Computed values

| Compound | Symmetry | Method | First-shell Rh bond distance (max.) [angstrom] |
|---|---|---|---|
| HRhS₂ | Pmn2₁ | HSE06+D3 | 2.368 |